DFT results

Within r2SCAN+rVV10 with HSE06 band edges, the L12 ScRh3(110)/tetragonal AlInP2(100) [zincblende (110)] contact (remark: this method failed a lab check: a barrier's change between two metals on one substrate) is found to have an electron barrier height of 1.36 eV and a hole barrier height of 0.827 eV.
Within r²SCAN, NbVW (Imma) is found to have a g(EF) of 0.45 per eV per atom.
tetragonal lithium tetrachlorogallate (I-4, No. 82) was studied in r2SCAN+rVV10, where its hull distance equals 6 meV/atom, its cohesive energy Ec equals 3.31 eV atom⁻¹ and its mass per unit volume equals 2.43 g/cm3.
orthorhombic La2Pd3Cu (Pmm2, No. 25) was studied in r²SCAN, where its interband ε2 at 0.5 eV equals 39, its interband ε2 at 0.75 eV equals 32, its interband ε2 at 1 eV equals 28, its interband ε2 at 1.25 eV equals 18, its interband ε2 at 1.5 eV equals 14 and its interband ε2 at 2 eV equals 17.
Within r²SCAN, monoclinic Mg2TaN3 (C2/c, No. 15) is found to have an ω_max of 854 cm^-1, a highest zone-center longitudinal optical phonon frequency of 854 cm^-1, a phonon band centre of 409 cm^-1, a Debye temperature from the mean phonon frequency of 786 K, a widest gap in the phonon density of states of 24 cm^-1 and a zero-point vibrational energy (ZPVE) of 76.2 meV/atom.
L12 VPd3 (uniaxially strained by +2.25% along [111], zero transverse strain) was studied in HISS (remark: not the ground state), where its net magnetic moment μ equals 0.79 Bohr magnetons per atom.
Within HSE06 + SOC, holes in BaCaMgAs2 (Cmc21) is found to have a (S²σ/τ)_max at T = 300 K of 3.5 ×10¹⁰ W/(m K² s), a (S²σ/τ)_max at T = 600 K of 10 ×10¹⁰ W/(m K² s) and a (S²σ/τ)_max at T = 900 K of 19 ×10¹⁰ W/(m K² s).
Within GGA-PBEsol, CuWSe4 (P2/c) (remark: doubtful) is found to have an angle β between the conventional lattice vectors a and c of 92.58 deg.
Within HSE06, C5H3AgO3 (P21/c) is found to have a calculated smallest direct band-gap energy Eg,dir of 4.21 eV and a calculated band gap with SOC of 3.90 eV.
I4/mmm In(101) on Cm ScAl3N4(010) [wurtzite (11-20)] was studied in r2SCAN+rVV10 (remark: this method failed a lab check: work of separation), where its work of separation per unit area equals 0.963 J m-2.
monoclinic In2S2BrI (Cm, No. 8) was studied in r2SCAN+D3(BJ), where its lowest zone-center optical phonon frequency (negative if imaginary) equals 29.49 cm^-1.
rhombohedral Ga6Ge5 (R-3c, No. 167) was studied in r²SCAN, where its volume-normalized absorption cross section of a small nanosphere in water (400–700 nm) equals 6.6 μm²/μm³ and its volume-normalized absorption cross section of a small nanosphere in water (700–1350 nm) equals 1.4 μm²/μm³.
Within r²SCAN, orthorhombic VMo2Cr3 (Cmmm, No. 65) is found to have a real permittivity ε′ at 633 nm of 11 and an ε2 at 633 nm of 37.
rhombohedral AuSbAs2 (R3m, No. 160) was studied in r²SCAN, where its gold 5d density of states at the Fermi energy per eV per gold atom equals 0.12, its antimony 5s density of states at the Fermi energy per eV per antimony atom equals 0.036, its antimony 5p density of states at the Fermi energy per eV per antimony atom equals 0.50, its arsenic 4s density of states at the Fermi energy per eV per arsenic atom equals 0.042 and its arsenic 4p density of states at the Fermi energy per eV per arsenic atom equals 0.38.
In the lab, Mn3Ge (D0_22, I4/mmm) shows a saturation moment per atom of 0.23 μB (298 K, composition Mn3.4Ge). cubic Mn3Ge (Pm-3m, No. 221) was studied in WC, where its net magnetic moment μ equals 1.25 Bohr magnetons per atom.
Within r²SCAN, rhombohedral MgTi6Pd12 (R-3, No. 148) is found to have a Ti quadrupolar coupling magnitude of 2.61 MHz and a highest-frequency Ti NQR line of 0.515 MHz.